DFT results

## SnZnMgO4 (space group No. 91)
PBE0 results
bandgap calculated with the PBE0 hybrid functional: 4.71 eV